DFT results

1. ordered Ga0.75Al0.25N (I-42m, tetragonal), +2.4% biaxial strain in the (001) plane, other dimensions held: PET-MAD-S 1.6 (machine-learned potential) strain energy 16.52 meV per atom, average in-plane normal stress (+ tensile, − compressive) 9.450 GPa
2. ordered BaMg2Sn1.5Ge0.5 (P-4m2, tetragonal), 119Sn Mössbauer spectroscopy: r2SCAN meta-GGA mean isomer shift δ with respect to CaSnO3 or SnO2 1.94 mm/s
3. MgIn2Te4 (I-4, tetragonal), light: 520, lifetime: 1, gap: HSE06, bands: semilocal: a photovoltaic cell's simulation (drift-diffusion, with HSE06's gap and AMSET on r²SCAN's bands) ηPV (520 nm laser illumination) 49.0 %, Voc under 520 nm laser irradiation 1.38 V, short-circuit current per unit incident power under 520 nm laser illumination 411 mA/W, J–V curve fill factor at a laser wavelength of 520 nm 87 %
4. TiNbV4 (F-43m): MACE-MPA-0 (machine-learned potential) lowest q = 0 optical phonon frequency ν_opt (minus sign if imaginary) 142.3 cm^-1
5. CaAu3Sb2 (Immm, orthorhombic): r2SCAN meta-GGA number of electrons in occupied 5d states per Au atom 9.7, normalized first moment of the occupied Au 5d projected density of states about EF -4.80 eV, number of electrons in occupied 5s states per Sb atom 1.8, normalized first moment of the occupied Sb 5s projected density of states about EF -9.71 eV, number of electrons in occupied 5p states per Sb atom 3.8, normalized first moment of the occupied Sb 5p projected density of states about EF -3.67 eV
6. Mn2Ni3 (R-3m), -3.6% biaxial strain in the (10-10) plane: SOGGA11 spin polarisation near the Fermi level -17.86 %
7. AgCd3Te4 (I-42m, tetragonal): r²SCAN+rVV10 heat of formation -0.3 eV/atom
8. CuTeSe (P3m1): r2SCAN meta-GGA rms group velocity of electrons at the Fermi energy 9.47 10⁵ m/s, a-axis plasma frequency 6.82 eV, b-axis plasma frequency 6.82 eV, unscreened plasma frequency along c 8.07 eV, r2SCAN Drude plasma frequency averaged in the layer plane 6.82 eV
9. Ta2NiSe6 (C2/m, monoclinic): r²SCAN+rVV10 C_abs/V of a small sphere in water (400–700 nm) 10 μm²/μm³, C_abs/V of a small sphere in water (700–1350 nm) 4.6 μm²/μm³
10. Cu2PdO4 (P-1, triclinic): r2SCAN meta-GGA E above hull 81 meV per atom, cohesive energy (E_coh) 3.88 eV/atom, calculated density 6.72 g/cm3
11. ordered YSc1.5Al0.5N3 (C2, monoclinic), neutral vacant aluminum site (Va_Al), 48-atom cell, from the pure elements: mBEEF (remark: doubtful: it includes the strain energy of another functional's geometry) defect formation enthalpy ΔHf 6.8 eV
12. TiTc2Si (Fm-3m), (221) surface: r2SCAN meta-GGA workfunction 4.3 eV
13. Sr2HgNpS5 (Cmc21, orthorhombic): r²SCAN+rVV10 magnetic moment 0.3 Bohr magnetons per atom
14. ZnBeS2 (Pmc21, orthorhombic), holes: HSE06+SOC max. power factor/τ (T = 300 K) 5.9 ×10¹⁰ W/(m K² s), max. power factor/τ (T = 600 K) 22 ×10¹⁰ W/(m K² s), max. power factor/τ (T = 900 K) 45 ×10¹⁰ W/(m K² s)
15. perovskite YScO3, electron transport: HSE06+SOC Seebeck coefficient at 600 K and a carrier concentration of 1e+18 cm⁻³ -830 μV K⁻¹, Seebeck coefficient at 600 K and a carrier concentration of 1e+19 cm⁻³ -632 μV K⁻¹, Seebeck coefficient at 600 K and a carrier concentration of 1e+20 cm⁻³ -434 μV K⁻¹, Seebeck coefficient at 600 K and a carrier concentration of 1e+21 cm⁻³ -239 μV K⁻¹
16. ordered Si3.5Ge2.5C (C2, monoclinic), neutral vacant carbon site (Va_C), 56-atom cell: r²SCAN+SOC theoretical gap between the highest occupied and lowest unoccupied levels 0.137 eV
17. TiNiSi2 (P4/nmm, tetragonal): PET-OMat-S (machine-learned potential) (remark: without LO-TO splitting) highest phonon wavenumber at q = 0 (without LO–TO splitting) 384 cm^-1
18. Pd2PtCu5 (I4/mmm, tetragonal): r2SCAN meta-GGA free-carrier plasma frequency 5.81 eV, root-mean-square Fermi velocity 8.57 ×10⁵ m/s, ρ0λ product 12.9 ×10⁻¹⁶ Ω m², min. plasma freq. 5.69 eV, highest plasma frequency ωp in any direction 6.04 eV, ρ0λ along the best axis 12.1 ×10⁻¹⁶ Ω m²
19. ordered LaCu2In0.5Ga1.5 (P-4m2, tetragonal): r2SCAN meta-GGA D(EF) 0.56 per eV per atom
20. SrSc2(SeO3)4 (P-1, triclinic): r²SCAN+SOC spin splitting of the valence band 0.00 meV, spin-splitting parameter α of the valence band 0.00 eV Å, spin splitting ΔCB 0.00 meV, spin-splitting coefficient α for conduction electrons 0.00 eV Å
21. Pt2HfIn (P63/mmc, hexagonal): r2SCAN meta-GGA (remark: metallic, and in good metals electrons carry most of the heat) K/G 3.73, speed of sound (longitudinal) 4.04 km/s, vt 1.79 km/s, average sound speed v_avg 2.03 km/s, Debye temperature 228 K, minimal lattice thermal conductivity (k_min) 0.61 W/(m K)
22. BaRh2O6 (P-31m, trigonal): r2SCAN meta-GGA lattice vibrational free energy at 50 K 64 meV per atom, lattice vibrational free energy at 100 K 61 meV per atom, lattice vibrational free energy at 200 K 50 meV per atom, lattice vibrational free energy at 298 K 32 meV per atom, lattice vibrational free energy at 600 K -62 meV per atom, lattice vibrational free energy at 1000 K -241 meV per atom
23. V2AlC/InGaP2(001): r²SCAN with HSE06 band edges (remark: this method failed its lab check) n-type Schottky barrier 0.81 eV, p-type Schottky barrier 0.93 eV
24. Tl2CN2 (P-1, triclinic): r²SCAN+rVV10 Tl phonon band center 57 cm^-1, C phonon band center 819 cm^-1, N phonon band center 510 cm^-1